Calculated properties

When BiRuO5 (P1) is calculated with r2SCAN+rVV10, the interlayer sliding barrier is 5.44 meV/Å² and the sliding barrier ΔE_slide (larger value if there are two inequivalent gaps) is 5.44 meV/Å².
When Ni2CrTe3 (P21/m) is calculated with r2SCAN+rVV10, the interlayer sliding barrier is 3.82 meV/Å² and the sliding barrier ΔE_slide (larger value if there are two inequivalent gaps) is 3.82 meV/Å².
We ran r2SCAN+rVV10 on CsNiAs (P4/nmm) and found that its interlayer sliding barrier is 0.15 meV/Å² and its sliding barrier ΔE_slide (larger value if there are two inequivalent gaps) is 0.15 meV/Å².
We ran r2SCAN+rVV10 on EuBiO2Br2 (P4mm) and found that its interlayer sliding barrier is 10.68 meV/Å² and its sliding barrier ΔE_slide (larger value if there are two inequivalent gaps) is 10.68 meV/Å².
We ran r2SCAN+D4 on GeAs2 (Pbam) and found that its interlayer sliding barrier is 2.00 meV/Å².
When Si4ON4H2 (Cmc21) is calculated with r2SCAN+D4, the interlayer sliding barrier is 7.25 meV/Å² and the sliding barrier ΔE_slide (larger value if there are two inequivalent gaps) is 7.25 meV/Å².
We ran r2SCAN+D4 on beta-As2Te3 and found that its interlayer sliding barrier is 2.09 meV/Å² and its sliding barrier ΔE_slide (larger value if there are two inequivalent gaps) is 2.09 meV/Å².
We ran r2SCAN+rVV10 on Ni5SbSe2 (I4/mmm) and found that its interlayer sliding barrier is 9.04 meV/Å² and its sliding barrier ΔE_slide (larger value if there are two inequivalent gaps) is 9.04 meV/Å².
When VS2 (R3) is calculated with r2SCAN+rVV10, the interlayer sliding barrier is 0.22 meV/Å² and the sliding barrier ΔE_slide (larger value if there are two inequivalent gaps) is 0.24 meV/Å².
We ran r2SCAN+rVV10 on ordered Hf0.5Zr0.5Se2 (P2/m) and found that its interlayer sliding barrier is 2.63 meV/Å² and its sliding barrier ΔE_slide (larger value if there are two inequivalent gaps) is 2.63 meV/Å².
When Bi3Te4 (R-3m) is calculated with rev-vdW-DF2, the interlayer sliding barrier is 7.53 meV/Å² and the sliding barrier ΔE_slide (larger value if there are two inequivalent gaps) is 7.53 meV/Å².